Computed values

According to HSE06 hybrid DFT, AgCdInS3 (Cm) has a mean distance from Ag to its 4 nearest neighbours of 2.574 Å.